Simulation summary

Calculations on hcp Cu [P63/mmc] with EAM (force field) yield a unit-cell volume of 23.80 Å³ and a number of atoms in the cell of 2.

With PBEsol, we obtain for MnB2 (manganese diboride) [P6/mmm, hexagonal] a unit-cell volume of 22.23 Å³ and a number of atoms in the cell of 3.

Calculations on Cu9Ga4 [P-43m] with r2SCAN yield a unit-cell volume of 647.4 Å³ and a number of formula units Z of 4.

Calculations on LiMn2O4 (lithium manganese(III,IV) oxide) [R3m, rhombohedral] with PBE yield a unit-cell volume (hexagonal axes) of 418.3 Å³, a number of atoms in the cell of 42 and a volume per atom of 9.960 Å³.

With SevenNet-l3i5 (machine-learned potential), we obtain for MgYLuO4 [I4mm] a unit-cell volume of 168.4 Å³ and a number of formula units Z of 2.

Calculations on hexagonal niobium disilicide with r2SCAN yield a unit-cell volume (Z = 3) of 131.0 Å³.

Calculations on TaNb2P3 [P-6m2] with PET-OMat-S (machine-learned potential) yield a unit-cell volume (6 atoms) of 96.70 Å³ and a volume per atom of 16.12 Å³.

Calculations on Al1 Mo1 N4 W2 [P3m1, trigonal] with PBEsol yield a unit-cell volume of 90.33 Å³ and a number of formula units Z of 1.

With PBE, we obtain for Al6 As2 P1 Sb3 [Pmm2, orthorhombic] a unit-cell volume of 313.6 Å³, a number of atoms in the cell of 12 and a volume per atom of 26.13 Å³.

Calculations on Ca2 O6 Os1 Tl3 [C2/m, monoclinic] with r2SCAN yield a unit-cell volume of 374.6 Å³ and a number of atoms in the cell of 24.

With r2SCAN, we obtain for Cd1 Ge1 O3 Zn1 [P21/c, monoclinic] a unit-cell volume (Z = 4) of 354.7 Å³ and a volume per atom of 14.78 Å³.

With r2SCAN, we obtain for Ir1 La2 Mn1 N4 [P3121, trigonal] a unit-cell volume (Z = 3) of 345.6 Å³.

Calculations on Al3 In4 N7 [R3m, rhombohedral] with PBEsol+D3(BJ) yield a unit-cell volume (hexagonal axes) of 554.7 Å³ and a number of atoms in the cell of 42.

Calculations on O5 Sc2 Sr2 [P4/mmm, tetragonal] with PBEsol yield a unit-cell volume of 127.6 Å³, a number of atoms in the cell of 9 and a volume per atom of 14.18 Å³.

Calculations on Ag4 Fe1 Sc5 [P4/mmm, tetragonal] with PET-OMat-S (machine-learned potential) yield a unit-cell volume (Z = 1) of 192.2 Å³ and a volume per atom of 19.22 Å³.

Calculations on MgRu [P21] with r2SCAN yield a unit-cell volume (20 atoms) of 316.8 Å³.